DFT results

Task: estimate the DFT-r2SCAN result for ScCuGe (scandium copper germanide) (space group No. 216).
Answer: unit-cell volume (Z = 4) 206.8 Å³

Task: estimate the r2SCAN+rVV10 result for Zn$_{2}$(O$_{2}$)F$_{4}$ (space group No. 8).
Answer: unit-cell volume 202.2 Å³, number of formula units Z 2 and volume per atom 12.64 Å³

Task: estimate the PBE+U result for Sr$_{3}$Ga$_{2}$CrO$_{8}$ (strontium gallium chromium oxide) (space group No. 4).
Answer: unit-cell volume 365.7 Å³ and number of atoms in the cell 28

Task: estimate the DFT-PBEsol result for WMo$_{2}$Co$_{2}$ intermetallic (space group No. 107).
Answer: unit-cell volume 133.6 Å³, number of atoms in the cell 10 and volume per atom 13.36 Å³